First-principles data

Within r²SCAN+U, kaliochalcite (KCu2H3S2O10) is found to have an E_hull of 0.0 meV atom⁻¹ and a density ρ of 3.44 g/cm³.
CsK2Mn(PO4)2 (space group C2/m) was studied in r²SCAN+U, where its E_hull equals 0.0 meV atom⁻¹ and its density ρ equals 3.78 g/cm³.
C10H10N2O2 (space group P21/c) was studied in r²SCAN+rVV10, where its E_hull equals 230 meV atom⁻¹, its atomization energy per atom equals 4.99 eV per atom and its density ρ equals 1.40 g/cm³.
Within r²SCAN+rVV10, Tl2AgBiBr6 (space group P21/c) is found to have an E_hull of 12 meV atom⁻¹, an atomization energy per atom of 2.75 eV per atom, a density ρ of 6.30 g/cm³ and a spin-orbit-corrected formation energy per atom of -0.743 eV per atom.
Within r²SCAN+rVV10, RbSnF3 (space group Pmmn) is found to have an E_hull of 17 meV atom⁻¹, an atomization energy per atom of 4.12 eV per atom, a density ρ of 4.19 g/cm³ and a spin-orbit-corrected formation energy per atom of -2.723 eV per atom.
Within r²SCAN+rVV10, Cs2AuBr7 (space group I4/mmm) is found to have an E_hull of 2 meV atom⁻¹, an atomization energy per atom of 2.55 eV per atom, a density ρ of 4.74 g/cm³ and a spin-orbit-corrected formation energy per atom of -0.979 eV per atom.
Within r2SCAN, TbHS (space group P-6m2) (remark: 4f levels left out) is found to have an E_hull of 0.0 meV atom⁻¹ and a density ρ of 6.94 g/cm³.
Rb6O2BrCl (space group Cmmm) was studied in r²SCAN+rVV10, where its E_hull equals 30 meV atom⁻¹, its atomization energy per atom equals 2.86 eV per atom and its density ρ equals 3.54 g/cm³.